First-principles data

Crystal & Space group & System & Functional & Remark & Result \\
\hline
Ca2TaVO6(010) surface & P21/c, monoclinic & outermost layer 2 O, subsurface Ca & r²SCAN+U & - & moment within spheres of topmost atoms (V) 1.32 μB \\
La2PbSnO6 & R3, rhombohedral & P on the O site (3-fold site), 1 in 24 & HSE & doubtful: the cell isn't fully relaxed & calculated widest gap near the Fermi level 2.005 eV; calculated gap between filled and empty levels 1.238 eV; net spin moment of the cell 1 μB; largest spin moment on one atom 0.394 μB \\
MoOF3 & Cm, monoclinic & at 300 K & r²SCAN+U+rVV10 & - & lattice thermal conductivity within one 100 nm grain (a) 4.9 W/(m K); lattice thermal conductivity within one 100 nm grain (b) 1.1 W/(m K); lattice thermal conductivity within one 100 nm grain (c) 5.4 W/(m K) \\
TaVCrRu & P4mm, tetragonal & - & r²SCAN & - & reflectance (450 nm) 56 %; reflectance (550 nm) 58 %; reflectance (633 nm) 60 %; reflectance (650 nm) 60 % \\
Y4Rh3 & R-3m, rhombohedral & - & r²SCAN & - & bulk modulus 91 GPa \\
AlSiSe & R-3m, rhombohedral & - & r²SCAN+rVV10 & - & field gradient Vzz (Se) -11.0 ×10²¹ V/m²; field gradient's asymmetry (Se) 0.00 \\
CuInSe2 & I-42m, tetragonal & at 300 K & r²SCAN+rVV10 & - & lattice thermal conductivity within one 100 nm grain (a) 2.2 W/(m K); lattice thermal conductivity within one 100 nm grain (b) 2.2 W/(m K); lattice thermal conductivity within one 100 nm grain (c) 0.51 W/(m K) \\
DyCo3B2 & P6/mmm, hexagonal & - & r²SCAN & - & interband ε2 (0.5 eV) 51; interband ε2 (0.75 eV) 38; interband ε2 (1 eV) 31; interband ε2 (1.25 eV) 31; interband ε2 (1.5 eV) 28; interband ε2 (2 eV) 21 \\
Rb2AgNbS4 & Fddd & - & r²SCAN+rVV10 & - & elastic constant (C11) 69.6 GPa; elastic constant (C12) 12.1 GPa; elastic constant (C13) 10.2 GPa; elastic constant (C22) 28.9 GPa; elastic constant (C23) 11.3 GPa; elastic constant (C33) 30.6 GPa \\
(H3O)2GeF6·2H2O & P21/c, monoclinic & - & r²SCAN+rVV10 & - & electron mass (at 17° from a) 0.58 m_e; electron mass (along b) 0.60 m_e; electron mass (at 17° from the normal to the ab plane) 0.62 m_e \\
V2OF8 & P2/c, monoclinic & - & r²SCAN+rVV10 & - & calculated band gap 2.71 eV \\
Ge3SeS2 & P21/m, monoclinic & F on the Se site, in the growth that favours it most & r²SCAN+rVV10 with HSE06 band edges & - & formation energy with Fermi level in mid gap 1.00 eV \\
Cd6ZnS2Se5 & R3m, rhombohedral & - & Stillinger-Weber (force field) & - & lowest optical phonon at the zone centre (negative if imaginary) 30.47 cm⁻¹ \\
ordered Ta0.5Nb0.5 & Cmmm, orthorhombic & - & the bands' velocities (r²SCAN, with PBEsol's spin-orbit correction) & - & plasma energy in r2SCAN, with any correction for spin-orbit coupling 8.45 eV \\
Pnma YF3(010) on I-42d CuGaS2(110) & - & - & r²SCAN+rVV10 with HSE06 band edges & - & valence offset (film less substrate) -5.29 eV; conduction offset (film less substrate) 2.84 eV \\
Ta2SiTe4 & P21/c & - & r²SCAN+rVV10 & - & layer electron affinity 4.09 eV; layer thickness between outermost nuclei 3.78 Å; layer spacing in the crystal 7.22 Å; shortest contact between layers 3.93 Å \\
Cs2S3 & Cmc21, orthorhombic & conduction electrons & r²SCAN with spin–orbit coupling & - & Seebeck coefficient at 300 K (doping 1e+18 per cm³) -481 μV/K; Seebeck coefficient at 300 K (doping 1e+19 per cm³) -286 μV/K; Seebeck coefficient at 300 K (doping 1e+20 per cm³) -116 μV/K; Seebeck coefficient at 300 K (doping 1e+21 per cm³) -29 μV/K \\
C54 TiSi2 & - & - & r²SCAN & - & compliances at 0 K (S11) 3.17 1/TPa; compliances at 0 K (S22) 3.13 1/TPa; compliances at 0 K (S33) 2.51 1/TPa; compliances at 0 K (S12) -0.15 1/TPa; compliances at 0 K (S13) -0.61 1/TPa; compliances at 0 K (S23) -0.14 1/TPa \\
Ca2Sc2O5 & C2/m, monoclinic & - & MACE-MPA-0 (machine-learned potential) & without LO-TO splitting & top optical phonon 553 cm-1 \\
ordered ZnGePSb0.5As0.5 & P1, triclinic & +2.4% biaxial strain in the (001) plane & HSE & - & lowest optical phonon at the zone centre (negative if imaginary) 76.41 cm⁻¹ \\
WTeO6 & P6/mmm, hexagonal & - & GGA-PBEsol & - & volume 14.8 Å³/atom \\
AcMnOTe2 & C2/m, monoclinic & - & GGA-PBEsol & not the ground state & lattice constant a 12.07 Å; lattice constant b 4.160 Å; lattice constant c 9.154 Å \\
TbIr2Si2 & I4/mmm & - & r²SCAN & - & resistivity times mean free path along worst axis 20.4 ×10⁻¹⁶ Ω m² \\
EuYGe2O7 & C2, monoclinic & - & r²SCAN shifted to the HSE06 gap & - & onset of direct absorption at 1 per μm 3.60 eV; calculated onset above band gap 0.06 eV; onset of direct absorption at 10 per μm 8.44 eV; direct absorption at 589 nm 0.00 per μm; efficiency of an ideal solar cell 0.5 μm thick by direct absorption 0.8 % \\
Ti3Te4 & C2/m & (110) surface, 7.1 Å film & MACE-MPA-0 (machine-learned potential) & - & surface energy 0.57 J/m2 \\
SrAgO2 & P4/mmm, tetragonal & - & MACE-MPA-0 (machine-learned potential) & without LO-TO splitting & top optical phonon 498 cm-1 \\
K2TiO3 & Cmcm & (001) surface & r²SCAN+rVV10 & - & surface energy 0.78 J/m2 \\
InTiSbO6 & P-31c, trigonal & valence-band holes & HSE06 with spin–orbit coupling & - & Seebeck coefficient at 600 K (doping 1e+18 per cm³) 854 μV/K; Seebeck coefficient at 600 K (doping 1e+19 per cm³) 656 μV/K; Seebeck coefficient at 600 K (doping 1e+20 per cm³) 458 μV/K; Seebeck coefficient at 600 K (doping 1e+21 per cm³) 260 μV/K \\
MgBeGeB5 & Cmce, orthorhombic & - & HSE & - & calculated least direct gap 2.19 eV \\
Ag3NpI2Cl6 & C2/m, monoclinic & - & r²SCAN+rVV10 & - & nearest neighbours (Np–Cl) 2.61 Å; nearest neighbours (Ag–I) 2.78 Å; nearest neighbours (Ag–Cl) 2.80 Å \\
CdZnSi2As4 & I-4 & - & r²SCAN with spin–orbit coupling & - & undoped Seebeck coefficient (a, 900 K) -399 μV/K; undoped Seebeck coefficient (c, 900 K) -263 μV/K \\
2H-GaAs & - & - & r²SCAN with spin–orbit coupling & The undoped crystal's own electrons and holes change the coefficient by 10 μV/K or more up to 10¹⁸ per cm³ at 900 K, and the second set's often at heavier doping and lower temperature too. Those values hang on the gap, and on giving electrons and holes the same relaxation time. r2SCAN usually makes a gap too narrow. HSE06 gives these bands a gap of 1.23 eV & undoped Seebeck coefficient (600 K) -590 μV/K; undoped Seebeck coefficient (900 K) -421 μV/K \\